compound; symmetry; theory; remark; total spin moment per formula unit [μB]
GdNi₃Co₄O₁₂; Im-3, No. 204; DFT (r2SCAN); the magnetic order is undecided; 6.0
Li₄Hg₃Sb; Im-3m, No. 229; r2SCAN+rVV10; -; 0.00
Ba₂La₂MnO₆; I4/mmm, No. 139; PW91; another spin order may be lower; 4.10
CuAu I; -; DFT (r2SCAN); -; 0.00
FeNi₂Se₄; C2/m, No. 12; WC; -; 2.18
Y₂NbS₅; Pnnm, No. 58; r2SCAN+rVV10; -; 0.00
Hf₂TiVO₈; P-42m, No. 111; DFT (PBEsol); another spin order may be lower; 1.00
SrGaSn; P-6m2; DFT (r2SCAN); -; 0.00
PdNi; R-3m, No. 166; BLYP+SOC; -; 1.04
CuBe₂GaTe₄; I-4, No. 82; DFT (r2SCAN); -; 0.00
Ir₂Ga₃; Pbcn, No. 60; DFT (r2SCAN); -; 0.00
TmMn2Sn2; I4/mmm; PBEsol+U+SOC; another spin order may be lower; 5.96
TlMnH₂Cl₈; C2/m, No. 12; r2SCAN+U+rVV10; -; 0.00
AlV₂O₄; I4₁/amd, No. 141; r2SCAN+U; -; 0.00
RuBr₃; C2/m, No. 12; DFT (LDA); another spin order may be lower; 0.99
Ga4As3P; P-43m; DFT (r2SCAN); -; 0.00
BaSiF6; R-3m; hybrid DFT (HSE06); -; 0.00
TlAgCa2O4; Cmmm; DFT (r2SCAN); -; 0.00
Cs₃Mn₂As₂F₁₃; C2/m, No. 12; r2SCAN+U; -; 0.00
Ta₃Re₃O; Fd-3m, No. 227; DFT (r2SCAN); -; 0.00
CsRbMnH6; F-43m; DFT (PBE); another spin order may be lower; 3.00
Mn₃Fe₉Co; P1, No. 1; DFT (r2SCAN); -; 28.66
LaPaO₄; I4₁/amd, No. 141; DFT (PBEsol); -; 0.00
Ti₃Mn₈Al₅; I4/mmm, No. 139; DFT (r2SCAN); -; 19.61
NaNbSe2; P63/mmc; DFT (r2SCAN); -; 0.00
ScTiNi₂Sn₂; R3m, No. 160; DFT (r2SCAN); -; 0.00
Lu₂MnSe₄ spinel; -; DFT (r2SCAN); -; 0.00
SmMnSi; P4/nmm; DFT (r2SCAN); 4f moments left out; 0.00
Fe2C; I4/mcm; DFT (PBEsol); another spin order may be lower; 3.27
AgGaO2; Pna21; DFT (r2SCAN); -; 0.00
CrMn₂Al; P4/mmm, No. 123; DFT (PBEsol); -; 0.83
Pd2TeSe; R3m; optB86b-vdW; -; 0.00